r2SCAN+U run on denningite-type CuMnTe4O10, calculated at 300 K finished: lattice thermal conductivity = 1.6 W/(m K), isotopically pure lattice thermal conductivity = 1.6 W/(m K), lattice thermal conductivity in 100 nm grains = 1.3 W/(m K), lattice thermal diffusivity = 0.74 mm²/s, isochoric heat capacity = 2.11 MJ/(m³ K), heat capacity weighted anharmonic linewidth percent of frequency = 3.7
r2SCAN run on orthorhombic Lu1 Mn2 (space group Cmcm, no. 63) finished: shear modulus = 52.4 GPa, Young's modulus = 122 GPa, Poisson ratio = 0.16, density = 8.63 g/cm³, hydrostatic bulk modulus = 59.3 GPa, universal anisotropy index = 0.05
HSE06 run on rhombohedral Br6 Li1 Na2 Sn1 (space group R3, no. 146) finished: theoretical band gap = 0.79 eV
r2SCAN+rVV10 run on rhombohedral As1 P3 Te3 Y8 (space group R-3m, no. 166) finished: interband ε2 (3 eV) = 7.2, interband ε2 (5 eV) = 9.0
r2SCAN+rVV10 run on tetragonal BaTiO3(100) with a cubic InP(110) overlayer finished: work of separation = 0.751 J/m², shortest distance across = 2.25 Å, interface dipole = 0.118 eV
PBEsol run on trigonal Cd3 Hg2 S6 Zn1 (space group P3m1, no. 156) finished: formation energy = -0.51 eV/atom
r2SCAN+rVV10 run on Bi2SbTe (space group R-3m) finished: magnetic moment = 0.00 μB/atom
r2SCAN run on pyrite-type CdS2 (space group Pa-3) finished: electron effective mass = 0.64 m_e
r2SCAN run on cubic As1 Ce6 Mg23 (space group Fm-3m, no. 225) finished: mean Bader charge (Ce) = 1.10 e, mean Bader charge (Mg) = -0.21 e, mean Bader charge (As) = -1.81 e
r2SCAN run on monoclinic Ba1 O12 Sr3 Zr4 (space group Pm, no. 6) (remark: signs depend on the cell's orientation) finished: Pockels coefficient (r33) = 1.21 pm/V, Pockels coefficient (r11) = -1.12 pm/V, Pockels coefficient (r42) = 0.59 pm/V, Pockels coefficient (r51) = 0.54 pm/V, Pockels coefficient (r31) = 0.48 pm/V, Pockels coefficient (r62) = 0.30 pm/V
r2SCAN+rVV10 run on monoclinic Cu1 P1 S3 (space group C2/m, no. 12) finished: magnetic moment = 0.18 μB/atom
r2SCAN run on orthorhombic Au3 La1 Pd2 (space group Imm2, no. 44) finished: quadrupole coupling size (Pd) = 174 MHz, highest NQR line (Pd) = 52.2 MHz
HSE06 run on monoclinic ZrO2, pair made of Al replacing Zr and Ca replacing Zr (Al_Zr–Ca_Zr) (remark: the host may rearrange around Al_Zr–Ca_Zr(0); the host may rearrange around Al_Zr–Ca_Zr(-1)) finished: transition level above valence band (0/-1) = 0.85 eV, transition level below conduction band (0/-1) = 4.36 eV
r2SCAN+SOC run on tetragonal Au1 In4 Rh1 (space group P4/mmm, no. 123), (101) facet, slab thickness = 7.4 Å finished: work function = 4.16 eV
the study of a defect (r2SCAN+rVV10, along one configuration coordinate) run on realgar (As4S4), Si replacing As (Si_As) finished: width of the defect's emission band at half its height, at 300 K = 0.33 eV, defect's Huang-Rhys factor = 9.8
BLYP run on trigonal Au4 In3 Y2 (space group P-3m1, no. 164) finished: density of states within about 0.2 eV of the Fermi level = 0.370 states/eV per atom